Computed values

We ran r2SCAN+rVV10 on monoclinic OsSiTe (space group P2_1/c) and found that its volume of the conventional unit cell (Z = 4) is 232.2 Å³ and its volume per atom is 19.35 Å³.
When triclinic FeTiO3 (iron(II) titanate) (space group P1) is calculated with r2SCAN+U, the volume of the conventional unit cell is 106.2 Å³ and the number of atoms in the cell is 10.